We ran DFT-r2SCAN on intermetallic MgPd2Al2 (space group #2) and found that its unit-cell volume is 80.42 Å³, its number of formula units Z is 1 and its volume per atom is 16.08 Å³. When iron antimonide (Fe3Sb) (space group #59) is calculated with DFT-r2SCAN, the unit-cell volume is 135.7 Å³ and the number of formula units Z is 2.